Compound	Symmetry	Method	Remark	Formation energy from the elements [eV per atom]
CoCr2TiSe6	R3	MS0	doubtful: it includes the strain energy of another functional's geometry	-0.75
monoclinic Mg17 O32 Ti7	C2	r2SCAN	-	-3.03
cubic C1 Ga2 Sc6	Fm3̄m	PBEsol	-	-0.55
cubic inverse Heusler Mn₂IrGa	-	OFR2	-	-0.28
triclinic C₂₀H₁₄ClFeNO₂	P1̄	r2SCAN+rVV10	-	-0.06
rhombohedral Cr1 S2 Sn1	R3̄m	AM05	not the ground state; doubtful: it includes the strain energy of another functional's geometry	-0.45
Ca2ZnSi2O7	P-421m	LDA	-	-3.08
monoclinic P1 S2 Sc4 Se1	P2/m	MS1	doubtful: it includes the strain energy of another functional's geometry	-1.81
cubic Al2 Ir1	Fm3̄m	SCAN	-	-0.91
orthorhombic Ag3 Ge1 Sr4	Pmm2	r2SCAN	-	-0.36
tetragonal Hf1 Si1 V1	P4/nmm	PBEsol	-	-0.77
RbUO3F	P21/m	r2SCAN	-	-3.21
perite PbBiO₂Cl	-	rVV10	-	-1.46
V4SiO9	Pc	r2SCAN+U	-	-2.52
hexagonal Ga1 Nb1 S2	P6̄m2	r2SCAN	-	-0.91
monoclinic N3 Y2 Zr2	C2/m	PBEsol	-	-1.65
AsTe	C2	r2SCAN+rVV10	-	0.09
tetragonal Ni1 Rh1 Sn1 Ti1	I4̄m2	r2SCAN	-	-0.56
Ce2Mn3Cu9As7	P-6	r2SCAN	-	-0.47
monoclinic Cu2 Fr1 Rb1 Te2	Cm	r2SCAN+rVV10	-	-0.68
orthorhombic Ge1 Ti1	Pnma	r2SCAN	-	-0.63
RbVS2	C2/c	r2SCAN+rVV10	-	-1.31
monoclinic Cr1 F5 Mo1	P2₁/c	r2SCAN+U	-	-2.67
CdHg2Zn2Te5	R3m	PET-MAD-S 1.6 (machine-learned potential)	-	-0.42